Calculations on α-Mg3Sb2 (uniaxial strain ∥ [11-20]: -1%) with DFT (PBEsol) yield a lowest zone-center optical phonon frequency (negative if imaginary) of 74.79 cm^-1. With DFT (PBE), we obtain for GaAlAsSb in R3m a lowest zone-center optical phonon frequency (negative if imaginary) of 56.51 cm^-1.